Within HISS, orthorhombic AuPd₂V (Cmcm, no. 63) (remark: not the ground state) is found to have a total spin moment of 2.71 μB/formula unit.
Within HSE06, hexagonal VSe (P6₃/mmc, no. 194) is found to have a total spin moment of 0.00 μB/formula unit.
orthorhombic MnCs₂O₃ (Cmce, no. 64) was studied in PBE+U, where its total spin moment equals 3.0 μB/formula unit.
Within r²SCAN, monoclinic GaNd₅Ge₂O₁₃ (P2₁/m, no. 11) (remark: 4f moments left out) is found to have a total spin moment of 0.00 μB/formula unit.
cubic CaBa₂H₆ (Fm3̄m, no. 225) was studied in r²SCAN, where its total spin moment equals 0.00 μB/formula unit.
Within r2SCANh, monoclinic Ta₁₂Y₄O₃₅Se (Cm, no. 8) is found to have a total spin moment of 0.00 μB/formula unit.
monoclinic Ni₂Tl₂TeO₆ (C2/m, no. 12) was studied in r2SCAN+U, where its total spin moment equals 0.00 μB/formula unit.
monoclinic SrEuO₂H₂I₂ (Cm, no. 8) was studied in r²SCAN, where its total spin moment equals 7.00 μB/formula unit.
hexagonal Al₃CdLa₂ (P6/mmm, no. 191) was studied in r²SCAN, where its total spin moment equals 0.00 μB/formula unit.
Within PBE, cubic RbClO₄ (F4̄3m, no. 216) is found to have a total spin moment of 0.00 μB/formula unit.
Within r²SCAN, hexagonal Zr₂GdB₆ (P6/mmm, no. 191) is found to have a total spin moment of 7.24 μB/formula unit.
rhombohedral IrHf₂I₂ (R3̄m, no. 166) was studied in r2SCAN+rVV10, where its total spin moment equals 0.00 μB/formula unit.
Within r2SCAN+U, monoclinic MnCu₄Te₄ (C2/m, no. 12) is found to have a total spin moment of 4.26 μB/formula unit.
Within r²SCAN, IrPt3Si2 (P-4m2) is found to have a total spin moment of 0.00 μB/formula unit.
Within MVS, rhombohedral LiFeBa₂ (R3m, no. 160) (remark: not the ground state) is found to have a total spin moment of 2.70 μB/formula unit.
monoclinic V₃SrNSe₄ (Pm, no. 6) was studied in r²SCAN (remark: the magnetic order is undecided), where its total spin moment equals 0.00 μB/formula unit.
Within LDA, V2TiReS8 (Pmm2) (remark: another spin order may be lower) is found to have a total spin moment of 1.01 μB/formula unit.
Within r²SCAN, cubic Ni₂₀U₃B₆ (Fm3̄m, no. 225) (remark: the magnetic order is undecided) is found to have a total spin moment of 3.80 μB/formula unit.
MnSn(BO3)2 (R-3) was studied in r2SCAN+U, where its total spin moment equals 0.00 μB/formula unit.
Within r2SCAN+U, triclinic Ti₂ZrO₆ (P1, no. 1) is found to have a total spin moment of 0.00 μB/formula unit.
rhombohedral TaLuPb₂O₆ (R3, no. 146) was studied in r²SCAN, where its total spin moment equals 0.00 μB/formula unit.
hexagonal SiP₂O₇ (P6₃/m, no. 176) was studied in r2SCAN+rVV10, where its total spin moment equals 0.00 μB/formula unit.
Within r²SCAN, Sr3Ca3Ru4O14 (P1) (remark: the magnetic order is undecided) is found to have a total spin moment of 8.00 μB/formula unit.
Cu3Zr8N8S6 (R-3m) was studied in r²SCAN, where its total spin moment equals 0.00 μB/formula unit.
Within PBE, rhombohedral VMnN₂ (R3̄m, no. 166) (remark: another spin order may be lower) is found to have a total spin moment of 3.40 μB/formula unit.
Within SCAN, cubic perovskite CrBaO₃ (remark: not the ground state) is found to have a total spin moment of 2.0 μB/formula unit.
Within r2SCAN+rVV10, WSeS (Pnma) is found to have a total spin moment of 0.00 μB/formula unit.
tetragonal Ni₃Pt₂Fe₃ (P4mm, no. 99) was studied in WC (remark: another spin order may be lower), where its total spin moment equals 10.70 μB/formula unit.
Within BLYP, double perovskite WCoSr₂O₆ (I4/m, no. 87) (remark: another spin order may be lower) is found to have a total spin moment of 3.00 μB/formula unit.
Within PBE, rhombohedral MoF₃ (R3̄c, no. 167) is found to have a total spin moment of 0.00 μB/formula unit.
Ta3O7F (Imm2) was studied in r²SCAN, where its total spin moment equals 0.00 μB/formula unit.
rhombohedral Zn₁₇Ce₂ (R3̄m, no. 166) was studied in PBE (remark: other calculations of this phase find no net moment), where its total spin moment equals 1.58 μB/formula unit.